Computed values

Crystal, Symmetry, Case, Method, Calculated E_gap [eV]
Cu2Ag2F7, Fd-3m, -, DFT (r2SCAN), 0.0
NaAlO2, Cm, -, DFT (r2SCAN), 3.6
Cd4PtPdY3, Cm, -, DFT (r2SCAN), 0.0
GaHg2CuSe3S, Cm, Cm order with 50% unlike pairs, M06-SX, 0.7